First-principles data

IrZrSr3O7 (space group I4mm, no. 107)
functional: DFT-PBEsol
volume of the conventional unit cell: 332.4 Å³
number of formula units Z: 2

ScIr3B2 (space group P6/mmm)
functional: OFR2
volume of the conventional unit cell: 77.09 Å³
number of formula units Z: 1

GaPb (space group R-3m, no. 166)
functional: PET-MAD-S 1.6 (machine-learned potential)
volume of the conventional unit cell (hexagonal axes): 157.2 Å³
number of formula units Z: 3

Ni2Ti (space group Fd-3m, no. 227)
functional: DFT-HSE06
volume of the conventional unit cell (24 atoms): 292.6 Å³

D022 InPd3
functional: SOGGA
volume of the conventional unit cell: 123.8 Å³
number of atoms in the cell: 8

ordered CdS0.5Se0.5 (space group Pmmn, no. 59)
functional: DFT-r2SCAN
volume of the conventional unit cell (8 atoms): 172.9 Å³

FePt4Zn (space group P4/mmm)
functional: DFT (LDA)
volume of the conventional unit cell (6 atoms): 82.71 Å³
volume per atom: 13.78 Å³

V2TiC2 (space group C2/m, no. 12)
functional: rMS-RPBEl
volume of the conventional unit cell: 111.9 Å³
number of formula units Z: 2

SnSrS3 (space group R-3c, no. 167)
functional: r2SCANh+SOC
volume of the conventional unit cell (hexagonal axes): 718.6 Å³
number of formula units Z: 6
volume per atom: 23.95 Å³

Ni5Co2Ru5 (space group C2/m, no. 12)
functional: DFT-r2SCAN
remark: doubtful
volume of the conventional unit cell (Z = 2): 286.1 Å³
volume per atom: 11.92 Å³

ZrSSe (space group P-6m2, no. 187)
functional: GFN1-xTB (tight binding)
remark: doubtful: it relaxed to a cell whose proportions differ from the given one's by over 8%
volume of the conventional unit cell: 134.2 Å³
number of atoms in the cell: 6

Ru4TeSe7 (space group P21, no. 4)
functional: r2SCAN+rVV10
volume of the conventional unit cell: 435.4 Å³
number of formula units Z: 2
volume per atom: 18.14 Å³

Cs2NaLi3Bi2 (space group R3m)
functional: r2SCAN+rVV10
volume of the conventional unit cell (hexagonal axes, 24 atoms): 824.6 Å³

Ir (space group Im-3m)
functional: AM05
volume of the conventional unit cell (2 atoms): 28.93 Å³
volume per atom: 14.47 Å³

Ir4ScSr (space group F-43m, no. 216)
functional: r2SCAN-L
volume of the conventional unit cell: 434.5 Å³
number of atoms in the cell: 24

In4Pt4La (space group P63/mmc, no. 194)
functional: DFT-r2SCAN
volume of the conventional unit cell (18 atoms): 378.0 Å³

V12Cu3Ga4AlN4 (space group P1)
functional: DFT-r2SCAN
volume of the conventional unit cell (24 atoms): 275.8 Å³

B2 CoGa (space group Pm-3m)
functional: AM05
volume of the conventional unit cell (Z = 1): 23.14 Å³
volume per atom: 11.57 Å³

C10H10Br2Cl6N2Sn (space group P21/c, no. 14)
functional: r2SCAN+rVV10
volume of the conventional unit cell (Z = 2): 933.1 Å³
volume per atom: 15.05 Å³

TiWCa2O6 (space group C2/m, no. 12)
functional: r2SCAN+rVV10
volume of the conventional unit cell: 230.1 Å³
number of formula units Z: 2
volume per atom: 11.51 Å³

In2Cu3Pd4 (space group C2/m, no. 12)
functional: DFT-PBEsol
volume of the conventional unit cell: 263.5 Å³
number of formula units Z: 2
volume per atom: 14.64 Å³

chalcopyrite zinc silicon arsenide
functional: DFT-HSE06
volume of the conventional unit cell (16 atoms): 345.7 Å³

AgZr4Mg (space group P4/mmm, no. 123)
functional: r2SCAN+SOC
volume of the conventional unit cell (6 atoms): 133.9 Å³

Bi3Y4La4Sb (space group I4mm, no. 107)
functional: DFT-PBEsol
volume of the conventional unit cell (24 atoms): 745.6 Å³

NbRhSe2Te2 (space group Pm, no. 6)
functional: rev-vdW-DF2
volume of the conventional unit cell: 142.5 Å³
number of formula units Z: 1

lutetium metaphosphate (space group Cc, no. 9)
functional: DFT-r2SCAN
volume of the conventional unit cell (Z = 4): 742.0 Å³

ordered CdS0.25Se0.75 (space group I-42m, no. 121)
functional: Stillinger-Weber (force field)
volume of the conventional unit cell: 431.1 Å³
number of atoms in the cell: 16

AgSnH2F8 (space group P-1)
functional: r2SCAN+rVV10
volume of the conventional unit cell (12 atoms): 143.2 Å³

Pb2Hg2MgTe5 (space group Imm2, no. 44)
functional: AM05
volume of the conventional unit cell (20 atoms): 792.2 Å³
volume per atom: 39.61 Å³

HfPt4Se9Te (space group P3m1)
functional: r2SCAN+rVV10+SOC
volume of the conventional unit cell: 336.9 Å³
number of formula units Z: 1
volume per atom: 22.46 Å³

Magnéli phase V5O9 (space group P-1, no. 2)
functional: rVV10
volume of the conventional unit cell: 287.8 Å³
number of atoms in the cell: 28

titanium disulfide (space group P-3m1, no. 164)
functional: GFN1-xTB (tight binding)
remark: doubtful: it relaxed to a cell whose proportions differ from the given one's by over 8%
volume of the conventional unit cell (Z = 1): 51.95 Å³
volume per atom: 17.32 Å³